zirconia (ZrO2) in P42/nmc, phosphorus at the oxygen position (P_O) by DD-RSH-CAM (remark: further charges may be stable) → (1+/3+) charge transition level above the VBM 3.79 eV, (1+/3+) charge transition level below the CBM 2.86 eV, (1-/1+) charge transition level above the VBM 4.31 eV, (1-/1+) charge transition level below the CBM 2.35 eV
Pb5Ti5O14 in P1 by r2SCAN+U → hole eff. mass (9° from ab-plane normal) 1.4 m_0, hole effective mass at 12° from the b axis 2.9 m_0, hole effective mass at 15° from the a axis 7.3 m_0
Cu2CoCrO4 in P-3m1 by r2SCAN+U → elastic shear modulus 69.0 GPa, Young's modulus 184 GPa, Poisson's ratio ν 0.33, ρ 6.07 g/cm^3, bulk modulus under hydrostatic loading 170 GPa, universal elastic anisotropy (A_U) 2.1
TaPd6Te in P4/mmm by r2SCAN meta-GGA → plasma energy 3.86 eV, √⟨v_F²⟩ 4.46 ×10⁵ m/s, product of electrical resistivity ρ and carrier mean free path λ 16.3 ×10⁻¹⁶ Ω m², minimum plasma frequency 3.67 eV, maximum plasma frequency 3.95 eV, product of bulk resistivity and mean free path (ρ_0λ) along the optimal axis 16.2 ×10⁻¹⁶ Ω m²
cubic cadmium telluride, complex formed by a vacant tellurium site and silver at the cadmium position (Va_Te–Ag_Cd) by HSE06 hybrid DFT → metastable acceptor ionization energy (1-/0) 0.85 eV, metastable (1-/0) charge transition level below the CBM 0.67 eV
Mn3FeNi2 in P4/mmm, +3% (110) biaxial strain by MEAM (force field) → strain energy per atom 17.62 meV atom⁻¹, half-trace of the in-plane stress tensor (compression negative) 7.485 GPa
W3B2 in Cmmm by DFT (PBEsol) → elastic shear modulus 200 GPa, Young's modulus 505 GPa
Y7Al in Fm-3m by r2SCAN meta-GGA → magnetic moment 0.00 μB/atom
LaMnNP in P4/nmm, +1.5% (001) biaxial strain by r2SCAN meta-GGA → magnetic moment 0.46 μB/atom
Nb4Ge3 in I-43d by DFT (PBEsol) → V/N 16.8 A^3/atom
Ni9ZnSb2 in P4/mmm by r2SCAN meta-GGA → calculated energy gap 0.00 eV
CsBa7Ta4Nb4O24 in P4mm by r2SCAN meta-GGA → V/N 13.8 A^3/atom
Pd14CuSb in Amm2 by r2SCAN meta-GGA → calculated energy gap 0.00 eV
Ca2Ge(001) (Pnma)/Ba2PCl(01-12) (R-3m) junction, fit 2 by r2SCAN+rVV10 → W_sep 1.09 J m⁻², minimum interfacial distance 2.97 Å, interface dipole Δ 2.61 eV
CuSbOSe in Aem2 by r2SCAN meta-GGA → average QTAIM charge of Cu 0.39 e, average QTAIM charge of Sb 1.70 e, average QTAIM charge of O -1.29 e, average QTAIM charge of Se -0.81 e
Mg3WO6 in P21/c, conduction electrons by r2SCAN + spin-orbit coupling → S (900 K, doping 1e+18 cm⁻³) -786 μV/K, S (900 K, doping 1e+19 cm⁻³) -588 μV/K, S (900 K, doping 1e+20 cm⁻³) -390 μV/K, S (900 K, doping 1e+21 cm⁻³) -195 μV/K
Zn3BeS4 in I-42m, S on Zn's site, site 4d at 0 0.5 0.25 by r2SCAN with HSE06 band edges → N_unpaired (q = +2) 0.00, N_unpaired (q = +1) 1, N_unpaired (q = 0) 0.00, N_unpaired (q = -1) 1, N_unpaired (q = -2) 0.00
La4Pt3Au in Pmm2 by r2SCAN meta-GGA → resistivity × MFP, worst axis 20.9 ×10⁻¹⁶ Ω m²
SrAg2SiSeS3 in P1 by r2SCAN meta-GGA → powder d_eff 4.02 pm/V, maximum second-order NLO coefficient d for co-polarized fundamental and SH waves 7.38 pm/V, Miller's rule coefficient Δ 0.033 pm/V
cobalt monogermanide (CoGe) in Pnma, at T = 600 K by r2SCAN meta-GGA → frequency ω at which the normalized cumulative κ_L of 100 nm grains reaches 50% 113 cm-1, frequency ω at which the normalized cumulative κ_L of 100 nm grains reaches 90% 220 cm-1
LaIrPdGa2 in P4/nmm by r2SCAN meta-GGA (remark: elastically unstable) → ρ 9.94 g/cm^3
Ge3As2Te6 in R-3m by r2SCAN+rVV10 → calculated energy gap 0.22 eV
GdCuZn2 in Cmcm by r2SCAN meta-GGA → density of states at the Fermi level 0.49 per eV per atom
Hf4N in Pm-3m, under uniaxial strain of -2.25% in the [001] direction by PET-OMat-S (machine-learned potential) → min. optical phonon freq. at Γ (imag. as negative) 105.2 cm-1